First-principles data

According to r2SCAN+D3(BJ)-ATM, ordered Mg₀.₂₅Zn₀.₇₅Se [P3m1] has a volume of the conventional unit cell of 186.4 Å³, a number of atoms in the cell of 8 and a volume per atom of 23.31 Å³.

At the PBE level, LiBeAs (lithium beryllium arsenide) [P4/nmm] shows a volume of the conventional unit cell of 86.82 Å³ and a number of formula units Z of 2.

At the r2SCAN+rVV10 level, CdBr (cadmium bromide) [C2/m] shows a volume of the conventional unit cell of 233.8 Å³ and a number of formula units Z of 4.

At the r2SCAN level, Sr3RuO5 [Pnnm] shows a volume of the conventional unit cell (Z = 4) of 524.2 Å³.

According to PBE, InGaBN₃ [I4mm] has a volume of the conventional unit cell of 125.7 Å³ and a number of formula units Z of 2.

According to HSE06, Ga2GeO5 [Pbam] has a volume of the conventional unit cell of 370.6 Å³, a number of atoms in the cell of 32 and a volume per atom of 11.58 Å³.

According to vdW-DF2, Rb₃Cd₂Cl₇ (rubidium cadmium chloride) [I4/mmm] has a volume of the conventional unit cell of 767.5 Å³, a number of formula units Z of 2 and a volume per atom of 31.98 Å³.

At the SevenNet-l3i5 (machine-learned potential) level, trigonal Te shows a volume of the conventional unit cell (3 atoms) of 106.2 Å³.

At the PBEsol level, HfNi₆Ge (hafnium nickel germanide) [P6̄m2] shows a volume of the conventional unit cell (Z = 1) of 93.97 Å³.

At the r2SCAN level, the Fe-Co-Ni compound Fe₁₂CoNi₃ [Pm3̄m] shows a volume of the conventional unit cell (16 atoms) of 184.8 Å³.

At the MACE-MPA-0 (machine-learned potential) level, HfTi₂C₃ (hafnium titanium carbide) [I4/mmm] shows a volume of the conventional unit cell of 133.5 Å³ and a number of atoms in the cell of 12.

According to r2SCAN, MnFeVTe₃ (manganese iron vanadium telluride) [R3m] has a volume of the conventional unit cell (hexagonal axes, Z = 3) of 418.9 Å³ and a volume per atom of 23.27 Å³.

According to r2SCAN, the La-Sc-Ag-Ga compound LaScAgGa [F4̄3m] has a volume of the conventional unit cell (Z = 4) of 379.7 Å³.

According to SevenNet-l3i5 (machine-learned potential), C40 CrSi₂ [P6₂22] has a volume of the conventional unit cell of 107.0 Å³, a number of atoms in the cell of 9 and a volume per atom of 11.89 Å³.

According to rigid-ion Morse (force field), tetragonal CaTiO₃ perovskite has a volume of the conventional unit cell (Z = 4) of 225.6 Å³.

According to MACE-MPA-0 (machine-learned potential), Cu₂TlAlSe₄ (copper thallium aluminum selenide) [Ama2] has a volume of the conventional unit cell of 780.5 Å³, a number of formula units Z of 4 and a volume per atom of 24.39 Å³.